First-principles data

Crystal, Symmetry, Functional, Result
Zn2SeTe, P3m1, r2SCAN, cell volume 307.5 Å³; number of atoms in the cell 12; volume per atom 25.63 Å³
AlSeI, C2/m, rVV10, cell volume (12 atoms) 386.2 Å³
CoI6, P4_2/n, r2SCAN+U, cell volume (14 atoms) 821.8 Å³
ZrCu2Hg, Fm-3m, HSE12, cell volume (Z = 4) 257.7 Å³
Ni5VP6O24, R3, r2SCAN+U, "cell volume (hexagonal axes, 108 atoms) 1265 Å³; volume per atom 11.71 Å³"
Hg2SiTe4, I-42m, r2SCAN+D4, cell volume (14 atoms) 475.8 Å³
lithium scandium oxide, R-3m, PBEsol+U, cell volume (hexagonal axes) 147.9 Å³; number of formula units Z 3
Ca2BiNbO6, Amm2, r2SCAN, cell volume (Z = 2) 420.2 Å³
NaRb3Ge4, Cmcm, r2SCAN, cell volume 1062 Å³; number of formula units Z 4; volume per atom 33.20 Å³
ZnZrMg, P4/nmm, BLYP, cell volume (6 atoms) 121.6 Å³; volume per atom 20.27 Å³
V2GdO4, Pnma, r2SCAN, cell volume (28 atoms) 305.8 Å³; volume per atom 10.92 Å³
LiMg2InSe4, Ama2, r2SCAN, cell volume 838.0 Å³; number of atoms in the cell 32
NbZrBa2O6, P4/mmm, SevenNet-0 (machine-learned potential), cell volume 148.7 Å³; number of formula units Z 1; volume per atom 14.87 Å³
RhFe2P, I-4, r2SCAN, cell volume 399.0 Å³; number of formula units Z 8
Ag2RuO5, I4mm, rev-vdW-DF2, cell volume 241.0 Å³; number of atoms in the cell 16
Pd6Ag3Te, P21/m, r2SCAN, cell volume 328.4 Å³; number of formula units Z 2; volume per atom 16.42 Å³
AuLuGe, P6_3mc, LDA, cell volume 113.7 Å³; number of atoms in the cell 6; volume per atom 18.96 Å³
AgTi2Zr, P4/mmm, r2SCAN+rVV10, cell volume (4 atoms) 73.75 Å³
potassium chromite, R-3m, r2SCAN+U, "cell volume (hexagonal axes, Z = 3) 144.4 Å³"
hexagonal close-packed argon, -, PET-MAD-S 1.6+D3(BJ) (machine-learned potential), cell volume (2 atoms) 74.04 Å³; volume per atom 37.02 Å³
Mo11Hf3Y68La2O144, P-1, r2SCAN, cell volume (228 atoms) 3076 Å³
Mg2SrBr6, P-31m, r2SCAN+rVV10, cell volume 266.7 Å³; number of formula units Z 1
Ti2Se, P6_3/mmc, AM05, cell volume (Z = 2) 101.3 Å³
InPtHfLi, F-43m, r2SCAN, cell volume (16 atoms) 270.9 Å³